PtSe2 on WSeTe by HSE06 with r²SCAN's spin-orbit shift -> calculated lower sheet's gap 1.49 eV, calculated upper sheet's gap 1.74 eV
monolayer GaS stacked on monolayer GaGeTe by HSE06 with r²SCAN's spin-orbit shift -> calculated lower sheet's gap 1.58 eV, calculated upper sheet's gap 3.30 eV
monolayer WSSe stacked on monolayer GeSe by HSE06 with r²SCAN's spin-orbit shift -> calculated lower sheet's gap 1.82 eV, calculated upper sheet's gap 1.90 eV
monolayer ZrNCl stacked on monolayer SbI3 by HSE06 with r²SCAN's spin-orbit shift -> calculated lower sheet's gap 2.416 eV, calculated upper sheet's gap 2.881 eV